GaIn6P2As5 (space group #160)
functional: r²SCAN
remark: without LO-TO splitting
highest phonon wavenumber at q = 0 (without LO–TO splitting): 349 cm-1

MnFeGa (space group #62)
functional: PBEsol
remark: without LO-TO splitting
highest phonon wavenumber at q = 0 (without LO–TO splitting): 297 cm-1

Mg4CuGa (space group #97), +3% biaxial strain in (100), no Poisson relaxation
functional: PET-MAD-S 1.6 (machine-learned potential)
remark: without LO-TO splitting
highest phonon wavenumber at q = 0 (without LO–TO splitting): 248 cm-1

Ag4Al (space group Immm)
functional: PET-MAD-S 1.6 (machine-learned potential)
remark: without LO-TO splitting
highest phonon wavenumber at q = 0 (without LO–TO splitting): 201 cm-1

lithium cobalt(II) phosphate (space group #15)
functional: r²SCAN+U
remark: without LO-TO splitting
highest phonon wavenumber at q = 0 (without LO–TO splitting): 1111 cm-1

C4H6N4O4 (space group #148), at a pressure of 2 GPa
functional: r²SCAN+D3(BJ)
remark: without LO-TO splitting
highest phonon wavenumber at q = 0 (without LO–TO splitting): 3532 cm-1

ordered Ca0.25Sr0.75S (space group #123)
functional: LDA
remark: without LO-TO splitting
highest phonon wavenumber at q = 0 (without LO–TO splitting): 286 cm-1

HfPt8 (space group I4/mmm)
functional: PET-OMat-S (machine-learned potential)
remark: without LO-TO splitting
highest phonon wavenumber at q = 0 (without LO–TO splitting): 161 cm-1

TiFe2Co2Au (space group #44), +2% equibiaxial strain in (001)
functional: EAM (force field)
remark: without LO-TO splitting
highest phonon wavenumber at q = 0 (without LO–TO splitting): 404 cm-1

SrGaSiH (space group P3m1)
functional: PBE0
remark: without LO-TO splitting
highest phonon wavenumber at q = 0 (without LO–TO splitting): 1157 cm-1

Ba2Hg (space group #139)
functional: MACE-MPA-0 (machine-learned potential)
remark: without LO-TO splitting
highest phonon wavenumber at q = 0 (without LO–TO splitting): 86 cm-1

TiCo3B2 (space group #191)
functional: HSE06
remark: doubtful; without LO-TO splitting
highest phonon wavenumber at q = 0 (without LO–TO splitting): 735 cm-1

CoCu (space group P-3m1)
functional: PBEsol
remark: without LO-TO splitting
highest phonon wavenumber at q = 0 (without LO–TO splitting): 280 cm-1

Ta2Fe (space group #164), at a pressure of 2.5 GPa
functional: HSEsol
remark: without LO-TO splitting
highest phonon wavenumber at q = 0 (without LO–TO splitting): 258 cm-1

PtAg3 (space group Pm-3m), +1% uniaxial strain along [111]
functional: PET-OMAD-S (machine-learned potential)
remark: without LO-TO splitting
highest phonon wavenumber at q = 0 (without LO–TO splitting): 187 cm-1

Hf8V3CrIr4 (space group #221)
functional: PET-OMat-S (machine-learned potential)
remark: without LO-TO splitting
highest phonon wavenumber at q = 0 (without LO–TO splitting): 221 cm-1

FeCo3 (space group Fm-3m)
functional: r²SCAN
remark: without LO-TO splitting
highest phonon wavenumber at q = 0 (without LO–TO splitting): 259 cm-1

Lu2AsBi (space group #166), +2.4% equibiaxial strain in (0001)
functional: HSE06
remark: without LO-TO splitting
highest phonon wavenumber at q = 0 (without LO–TO splitting): 154 cm-1

D022 VNi3, +0.75% equibiaxial strain in (001)
functional: MEAM (force field)
remark: without LO-TO splitting
highest phonon wavenumber at q = 0 (without LO–TO splitting): 420 cm-1

SrMnSeO6 (space group #149)
functional: r²SCAN+U
remark: without LO-TO splitting
highest phonon wavenumber at q = 0 (without LO–TO splitting): 714 cm-1

NbVO4 (space group C2)
functional: r²SCAN+U
remark: without LO-TO splitting
highest phonon wavenumber at q = 0 (without LO–TO splitting): 609 cm-1

scandium sesquiselenide (space group #62), +1.5% equibiaxial strain in (001)
functional: r²SCAN
remark: without LO-TO splitting
highest phonon wavenumber at q = 0 (without LO–TO splitting): 272 cm-1

W2Nb (space group Cmmm)
functional: r²SCAN
remark: without LO-TO splitting
highest phonon wavenumber at q = 0 (without LO–TO splitting): 259 cm-1

K4Re2OCl10 (space group #139)
functional: r²SCAN+rVV10
remark: without LO-TO splitting
highest phonon wavenumber at q = 0 (without LO–TO splitting): 872 cm-1